Task: estimate the r²SCAN+rVV10 with HSE06 band edges result for MoSe₂(0001) [P6₃/mmc] deposited on Al₅C₃N(0001) [P6₃/mmc].
Answer: ΔEv (MoSe₂ relative to Al₅C₃N) -0.463 eV and ΔEc (MoSe₂ relative to Al₅C₃N) -1.36 eV